Computed values

Calculations on RbNdO2 (R-3m) with DFT-r2SCAN yield an average volume of rubidium atoms by Bader partitioning of 24.5 Å^3, an average volume of neodymium atoms by Bader partitioning of 17.4 Å^3 and an average volume of oxygen atoms by Bader partitioning of 16.8 Å^3.

With r²SCAN+rVV10, we obtain for triclinic K9Hg5TlTe5 (P1) a density of 5.24 g/cc, a decomposition energy ΔE_d (compound minus competing phases) of 35 meV/atom and a cohesive energy (E_coh) of 2.16 eV atom⁻¹.